{"compound": "1L-ZrSe2 on a Ta2Se electrode", "method": "r²SCAN+rVV10 with HSE06 band edges", "remark": "this method failed a lab check: a barrier's change between two contacts, against spectra", "electron barrier [eV]": 0.205, "hole barrier [eV]": 0.837}